Simulation summary

Y$_2$Ge$_2$O$_7$ (C2/m) by PBEsol+SOC -> lowest optical phonon at the zone centre (negative if imaginary) -28.93 cm⁻¹
Ca$_2$NiRhSn$_4$ (Amm2), (100) facet, terminated by half a plane of Sn, with Sn and CaRh beneath by r2SCAN -> work function 4.6 eV
HfN(100)/AuSn(10-11) by r²SCAN+rVV10 -> work of separation 2.25 J/m², shortest distance across 2.44 Å, contact potential -2.30 eV
Zr$_2$Pt$_9$Al (P4/mmm) by r2SCAN -> mean Bader charge (Zr) 1.96 e, mean Bader charge (Pt) -0.67 e, mean Bader charge (Al) 2.08 e
AgCuZnSnTe$_4$ (I-4), (112) facet, AgCuZnSn-terminated, with 2 Te beneath and, on the other side, Te-terminated, with Te and 2 Te beneath by r²SCAN+rVV10 -> mean surface energy 0.47 J/m², mean tensile surface stress averaged over directions 0.5 N/m
Si2OS3 (R-3) by HSE06 -> calculated band gap 4.7 eV
a-C$_{20}$N$_6$Si$_{74}$ (2.515 g/cm3) by r²SCAN+rVV10 (remark: a learned potential made the glass) -> harmonic heat capacity (100 K) 0.242 J/(g K), harmonic heat capacity (150 K) 0.413 J/(g K), harmonic heat capacity (200 K) 0.551 J/(g K), harmonic heat capacity (250 K) 0.656 J/(g K), harmonic heat capacity (300 K) 0.735 J/(g K), harmonic heat capacity (400 K) 0.839 J/(g K)
AgAlS$_2$ (P3m1), holes in the valence band by r²SCAN + spin-orbit coupling -> Seebeck coefficient at 900 K (doping 1e+18 per cm³) 817 μV/K, Seebeck coefficient at 900 K (doping 1e+19 per cm³) 618 μV/K, Seebeck coefficient at 900 K (doping 1e+20 per cm³) 421 μV/K, Seebeck coefficient at 900 K (doping 1e+21 per cm³) 231 μV/K
LiTl$_3$Mo$_2$O$_8$ (P6$_3$mc) by r²SCAN with the gap of HSE06, with independent particles -> film's extinction coefficient k at 365 nm 0.00, film's refractive index n at 365 nm 2.30
polar orthorhombic ZrO$_2$, potassium on the zirconium site by DD-RSH-CAM -> transition level above valence band (0/-1) 1.85 eV, transition level below conduction band (0/-1) 4.59 eV, transition level above valence band (-1/-3) 2.37 eV, transition level below conduction band (-1/-3) 4.07 eV
Sr$_2$MnFeO$_6$ (Fm-3m) by r²SCAN+U -> permittivity at 633 nm (ε1) 3.8, permittivity at 633 nm (ε2) 1.2
CaTaSbO$_6$ (P-31c), 300 K by r2SCAN -> frequency below which heat is carried in 100 nm grains (50%) 79 cm-1, frequency below which heat is carried in 100 nm grains (90%) 213 cm-1
M'-YTaO$_4$ by HSE06+BSE -> binding energy of the lowest direct exciton 1.134 eV, energy of the lowest bright exciton 5.499 eV, refractive index at 589 nm with excitons 2.183
SrCr$_2$SnO$_6$ (R3) by r²SCAN+U and HSE06 -> largest longitudinal e 1.49 C/m², largest longitudinal d 7.2 pC/N, largest shear d 8.2 pC/N, size of hydrostatic d 5.0 pC/N, largest longitudinal g 54.7 mV m/N, largest thickness coupling k2 7.1 %
LaYIn3 (Cmcm) by r2SCAN -> states at the Fermi level 0.56 per eV per atom
Zr$_2$AuAg (P4mm), (110) facet, slab thickness = 4.9 Å by HSE06 (remark: doubtful: it includes the strain energy of another functional's geometry) -> surface energy 1.6 J/m²